DFT results

Q: What does r2SCAN+rVV10 give for Ag₂AuGeTe₄ in I-42m?
A: The unscreened free-carrier plasma energy ħω_p is 2.86 eV, the minimum unscreened plasma energy over polarizations is 2.75 eV, the lowest volume plasmon energy E_p is 13.57 eV, the solar absorptance of an opaque sample is 66 %, the luminous transmittance T_lum for a 10 nm thin film is 62 % and the bandwidth of hyperbolic dispersion is 0.00 eV.

Task: estimate the BEEF-vdW result for LiCrGe₂O₆ pyroxene.
Answer: bulk modulus B 92 GPa

Q: What does r²SCAN give for TiSnBi in Fddd?
A: The D(E_F) with spin-orbit interaction is 0.50 per eV per atom.

Task: estimate the PET-OMAD-S (machine-learned potential) result for Pb₄SbAsBr₂ in I-4m2 (+1.5% (001) biaxial strain).
Answer: strain energy 3.994 meV/atom and average in-plane stress (tensile positive) 1.329 GPa

Q: What does r2SCAN+rVV10 give for the strontium indium phosphide Sr₃InP₃ in Pnma?
A: The stiffness matrix element C11 is 67.3 GPa, the stiffness matrix element C12 is 32.1 GPa, the stiffness matrix element C13 is 28.0 GPa, the stiffness matrix element C22 is 103 GPa, the stiffness matrix element C23 is 29.3 GPa and the stiffness matrix element C33 is 69.8 GPa.

Q: What does r2SCAN+rVV10 shifted to the HSE06 gap give for C₂₈H₁₆N₁₀NiS₄ in I-4?
A: The refractive index n (λ → ∞) is 2.06, the clamped-ion dielectric permittivity ε(∞) is 4.26, the index of refraction at 589 nm is 2.34, the Δn (long-wavelength limit) is 0.055, the birefringence value (Δn) at λ = 589 nm is 0.168 and the absorption threshold for vertical transitions at α = 1 μm⁻¹ is 2.61 eV.

Task: estimate the HSE result for a neutral vacancy on the Pb sublattice in potassium lead hafnium selenide K₂PbHfSe₄ in P2/m (32-atom supercell, elemental reference states) (remark: doubtful: it includes the strain energy of another functional's geometry).
Answer: defect formation energy 2.98 eV

Q: What does r²SCAN give for the Pr-Ni-In compound PrNiIn in P-62m?
A: The unscreened free-carrier plasma energy ħω_p is 3.33 eV, the minimum unscreened plasma energy over polarizations is 2.80 eV, the lowest volume plasmon energy E_p is 12.69 eV, the solar absorptance of an opaque sample is 42 %, the luminous transmittance T_lum for a 10 nm thin film is 22 % and the bandwidth of hyperbolic dispersion is 0.00 eV.